Computed values

[rVV10] monoclinic PtV2Te6 [C2/m], ultrathin sheet, 2-layer slab: cleavage energy = 0.55 J/m²